{"formula": "GdYAgIn", "sg": "F-43m, #216", "xc": "DFT-r2SCAN", "interband ε_2 at 0.5 eV": 53, "interband ε_2 at 0.75 eV": 56, "interband ε_2 at 1 eV": 24, "interband ε_2 at 1.25 eV": 19, "interband ε_2 at 1.5 eV": 22, "interband ε_2 at 2 eV": 15}
{"formula": "Y₂RuAuC", "sg": "P4/mmm, #123", "xc": "DFT-r2SCAN", "interband ε_2 at 3 eV": 9.0, "interband ε_2 at 5 eV": 6.8}
{"formula": "TaNb₃N", "sg": "P2/m, #10", "xc": "DFT-r2SCAN", "interband ε_2 at 0.5 eV": 76, "interband ε_2 at 0.75 eV": 49, "interband ε_2 at 1 eV": 36, "interband ε_2 at 1.25 eV": 37, "interband ε_2 at 1.5 eV": 36, "interband ε_2 at 2 eV": 24}
{"formula": "Mg₄Pt₂Ag₃", "sg": "C2/m, #12", "xc": "DFT-r2SCAN", "interband ε_2 at 0.5 eV": 107, "interband ε_2 at 0.75 eV": 64, "interband ε_2 at 1 eV": 29, "interband ε_2 at 1.25 eV": 16, "interband ε_2 at 1.5 eV": 11, "interband ε_2 at 2 eV": 5.7}
{"formula": "Nb₄NiGe", "sg": "P4/mcc, #124", "xc": "DFT-r2SCAN", "interband ε_2 at 0.5 eV": 72, "interband ε_2 at 0.75 eV": 50, "interband ε_2 at 1 eV": 48, "interband ε_2 at 1.25 eV": 42, "interband ε_2 at 1.5 eV": 38, "interband ε_2 at 2 eV": 29}
{"formula": "CaPdPtGa₂", "sg": "P4/nmm, #129", "xc": "DFT-r2SCAN", "interband ε_2 at 0.5 eV": 107, "interband ε_2 at 0.75 eV": 71, "interband ε_2 at 1 eV": 41, "interband ε_2 at 1.25 eV": 29, "interband ε_2 at 1.5 eV": 23, "interband ε_2 at 2 eV": 13}
{"formula": "Sr₈In", "sg": "I4/mmm, #139", "xc": "DFT-r2SCAN", "interband ε_2 at 0.5 eV": 73, "interband ε_2 at 0.75 eV": 44, "interband ε_2 at 1 eV": 22, "interband ε_2 at 1.25 eV": 16, "interband ε_2 at 1.5 eV": 14, "interband ε_2 at 2 eV": 7.7}
{"formula": "PdVS₂", "sg": "R-3m, #166", "xc": "DFT-r2SCAN", "interband ε_2 at 0.5 eV": 55, "interband ε_2 at 0.75 eV": 41, "interband ε_2 at 1 eV": 30, "interband ε_2 at 1.25 eV": 19, "interband ε_2 at 1.5 eV": 15, "interband ε_2 at 2 eV": 14}
{"formula": "Mg₂ScS₃", "sg": "P-3m1, #164", "xc": "DFT-r2SCAN", "interband ε_2 at 0.5 eV": 0.00, "interband ε_2 at 0.75 eV": 0.02, "interband ε_2 at 1 eV": 0.12, "interband ε_2 at 1.25 eV": 0.29, "interband ε_2 at 1.5 eV": 0.93, "interband ε_2 at 2 eV": 0.71}
{"formula": "Sr2RhZn4Ga3", "sg": "P-4m2", "xc": "DFT-r2SCAN", "interband ε_2 at 3 eV": 10, "interband ε_2 at 5 eV": 6.0}
{"formula": "LaCo₂SiP", "sg": "I4mm, #107", "xc": "DFT-r2SCAN", "interband ε_2 at 0.5 eV": 37, "interband ε_2 at 0.75 eV": 30, "interband ε_2 at 1 eV": 16, "interband ε_2 at 1.25 eV": 12, "interband ε_2 at 1.5 eV": 13, "interband ε_2 at 2 eV": 14}
{"formula": "MnNi₃Zn₄", "sg": "Immm, #71", "xc": "DFT-r2SCAN", "interband ε_2 at 0.5 eV": 87, "interband ε_2 at 0.75 eV": 55, "interband ε_2 at 1 eV": 41, "interband ε_2 at 1.25 eV": 35, "interband ε_2 at 1.5 eV": 31, "interband ε_2 at 2 eV": 18}
{"formula": "Hf2CuP", "sg": "P21/m", "xc": "DFT-r2SCAN", "interband ε_2 at 3 eV": 13, "interband ε_2 at 5 eV": 11}
{"formula": "Mn2FeRu", "sg": "F-43m", "xc": "DFT-r2SCAN", "interband ε_2 at 3 eV": 18, "interband ε_2 at 5 eV": 8.1}
{"formula": "Ca₃Au₈Bi", "sg": "P3m1, #156", "xc": "DFT-r2SCAN", "interband ε_2 at 0.5 eV": 76, "interband ε_2 at 0.75 eV": 84, "interband ε_2 at 1 eV": 60, "interband ε_2 at 1.25 eV": 39, "interband ε_2 at 1.5 eV": 25, "interband ε_2 at 2 eV": 15}
{"formula": "Sc₂MgAu₄In", "sg": "R-3m, #166", "xc": "DFT-r2SCAN", "interband ε_2 at 0.5 eV": 136, "interband ε_2 at 0.75 eV": 53, "interband ε_2 at 1 eV": 31, "interband ε_2 at 1.25 eV": 21, "interband ε_2 at 1.5 eV": 13, "interband ε_2 at 2 eV": 10}
{"formula": "AgS₂", "sg": "P2/c, #13", "xc": "DFT-r2SCAN", "interband ε_2 at 3 eV": 3.4, "interband ε_2 at 5 eV": 4.3}
{"formula": "Ti8FeCo2", "sg": "C2/m", "xc": "DFT-r2SCAN", "interband ε_2 at 0.5 eV": 57, "interband ε_2 at 0.75 eV": 38, "interband ε_2 at 1 eV": 38, "interband ε_2 at 1.25 eV": 36, "interband ε_2 at 1.5 eV": 33, "interband ε_2 at 2 eV": 28}
{"formula": "Sr₅SnGe₂", "sg": "I4/mcm, #140", "xc": "DFT-r2SCAN", "interband ε_2 at 0.5 eV": 2.0, "interband ε_2 at 0.75 eV": 6.1, "interband ε_2 at 1 eV": 7.4, "interband ε_2 at 1.25 eV": 7.1, "interband ε_2 at 1.5 eV": 11, "interband ε_2 at 2 eV": 15}
{"formula": "Mg₆AuGa₂", "sg": "Immm, #71", "xc": "DFT-r2SCAN", "interband ε_2 at 3 eV": 13, "interband ε_2 at 5 eV": 3.0}
{"formula": "Pt5Ge2", "sg": "C2/c", "xc": "DFT-r2SCAN", "interband ε_2 at 3 eV": 13, "interband ε_2 at 5 eV": 8.4}
{"formula": "La₃Au₉Sn₂", "sg": "Immm, #71", "xc": "DFT-r2SCAN", "interband ε_2 at 3 eV": 9.0, "interband ε_2 at 5 eV": 6.6}
{"formula": "ZrCoSn", "sg": "F-43m, #216", "xc": "DFT-r2SCAN", "interband ε_2 at 0.5 eV": 15, "interband ε_2 at 0.75 eV": 13, "interband ε_2 at 1 eV": 8.4, "interband ε_2 at 1.25 eV": 9.3, "interband ε_2 at 1.5 eV": 9.4, "interband ε_2 at 2 eV": 16}
{"formula": "Ca₂MgAg₃Al₄", "sg": "P-4m2, #115", "xc": "DFT-r2SCAN", "interband ε_2 at 3 eV": 8.6, "interband ε_2 at 5 eV": 3.6}